Computed values

| formula | symmetry | system | functional | remark | result |
|---|---|---|---|---|---|
| monoclinic La₂CrN₃ | C2/c | - | r2SCAN meta-GGA | - | La 5d PDOS per atom integrated over occupied states 1.5; band center ε_5d − EF of occupied La states -3.30 eV; La 4f PDOS per atom integrated over occupied states 0.2; band center ε_4f − EF of occupied La states -2.53 eV; Cr 3d PDOS per atom integrated over occupied states 4.4; band center ε_3d − EF of occupied Cr states -3.25 eV |
| monoclinic Pb₂Cu₂Cl₇ | C2/m | - | r2SCAN+U+rVV10 | - | first-neighbor distance r(Cu–Cl) 2.25 angstrom; first-neighbor distance r(Pb–Cl) 2.84 angstrom |
| CaTa2S6 | P-3 | no spin | r2SCAN meta-GGA | - | calculated minimum direct band gap 1.80 eV |
| tetragonal LaNiRhGe₂ | P4/nmm | - | r2SCAN meta-GGA | - | color coordinate L* 77; redness (a*) -3; CIELAB b* 6; C* 7 |
| Sb2Se3 | C2/m | - | r2SCAN+rVV10 shifted to the HSE06 gap | - | calculated absorption onset relative to the band gap 0.20 eV; optical absorption edge at 10 μm⁻¹ (direct transitions only) 1.46 eV; α_dir(589 nm) 39 per μm; η_max of an ideal 0.5 μm thick solar cell (direct transitions only) 23.7 % |
| SrHfSiO5 | C2/c | electrons | HSE06 + SOC | - | highest power factor normalised by the relaxation time at 300 K with a Seebeck coefficient of magnitude no less than 100 microvolts per K 3.1 ×10¹⁰ W/(m K² s); highest power factor normalised by the relaxation time at 600 K with a Seebeck coefficient of magnitude no less than 100 microvolts per K 9.2 ×10¹⁰ W/(m K² s) |
| tetragonal Mg₄Zn₄Sn₇As₁₆ | P4̄ | (101) face | RPBE | relaxed again to a volume 9% larger than its try's | H adsorption energy (RPBE) -0.29 eV; RPBE Ead(OH) -0.35 eV; RPBE adsorption energy difference ΔE_H − ΔE_OH 0.05 eV |
| Ag2SnF6 | P21/c | - | r2SCAN meta-GGA | - | bandgap (r2SCAN, SOC not included) 2.04 eV |
| Fd3̄m Si (110) covered by I4̄2d CuInS₂ (110) | - | - | r2SCAN+rVV10 | - | interfacial work of separation 2.20 J m⁻²; shortest interatomic distance across the interface 2.23 angstrom; interface dipole barrier -0.233 eV |
| orthorhombic Gd₂Ni₂Si₅Ge | Amm2 | - | PET-OMat-S (machine-learned potential) | - | wavenumber of the lowest-lying optical phonon at the Brillouin zone centre (negative if imaginary) 75.27 cm^-1 |
| tetragonal Ca₄LaMg₅ | P4/mmm | - | r2SCAN meta-GGA | - | La-site Vzz -1.18 ×10²¹ V/m²; ηQ(La) 0.00; unsigned quadrupole coupling constant (QCC) of La 5.88 MHz; highest nuclear quadrupole resonance frequency of lanthanum 1.26 MHz |
| CsTlPbS2 | C2/m | - | r2SCAN+rVV10 | - | Cs 5p PDOS per atom integrated over occupied states 5.9; occupied Cs 5p band center relative to the valence band maximum -8.82 eV; Tl 6s PDOS per atom integrated over occupied states 1.8; occupied Tl 6s band center relative to the valence band maximum -4.81 eV; Tl 6p PDOS per atom integrated over occupied states 1.1; Pb 6s PDOS per atom integrated over occupied states 1.9 |
| tetragonal LaPd₁₂ | I4/mmm | - | r2SCAN meta-GGA | metallic, and in good metals electrons carry most of the heat | Pugh's ratio B/G 3.76; speed of sound (longitudinal) 4.42 km s⁻¹; shear sound velocity 1.96 km s⁻¹; average elastic wave velocity vm 2.21 km s⁻¹; TD 258 K; minimal lattice thermal conductivity (k_min) 0.71 W/mK |
| monoclinic BaCu₂F₈ | C2 | hole transport | HSE06 + SOC | The holes are so heavy that they may hop rather than move in bands, which the calculation assumes | thermoelectric power (TEP) at 900 K with doping of 1e+18 per cubic centimetre 807 μV K⁻¹; thermoelectric power (TEP) at 900 K with doping of 1e+19 per cubic centimetre 609 μV K⁻¹; thermoelectric power (TEP) at 900 K with doping of 1e+20 per cubic centimetre 410 μV K⁻¹; thermoelectric power (TEP) at 900 K with doping of 1e+21 per cubic centimetre 209 μV K⁻¹ |
| orthorhombic LiCa₃P₂H | Pnma | - | r2SCAN meta-GGA | - | electron band mass 1.20 m_e |
| 6-MnP₄ | P1̄ | (010) face, terminated by a half-occupied layer of P, with P beneath, from the bulk band edges | r2SCAN meta-GGA | - | surface electron affinity χ 4.51 eV |